DFT results

La6Sb5Se (C2/m)
functional: r2SCAN+rVV10
E$_{form}$: -1.66 eV atom⁻¹

tetragonal Cu$_{2}$GaBS$_{4}$ (I-4), uniaxially strained by +3% along [100]
functional: HSE06
c-axis lattice parameter: 9.697 angstrom
ρ: 4.186 g/cc
average nearest-neighbor distance: 2.083 angstrom
shortest center-to-vertex distance in the Ga coordination polyhedron: 2.289 angstrom
distance from gallium to the furthest atom in its first coordination sphere: 2.294 angstrom
average transverse strain: -0.984 %

orthorhombic SrNi$_{2}$Zn$_{3}$ (Cmcm)
functional: r2SCAN
NN Ni–Zn separation: 2.42 angstrom
NN Sr–Zn separation: 3.10 angstrom

V3AsO9 (Cc)
functional: r2SCAN
convex hull distance ΔE$_{hull}$: 29 meV/atom
cohesive energy (E$_{coh}$): 5.48 eV atom⁻¹
ρ: 2.62 g/cc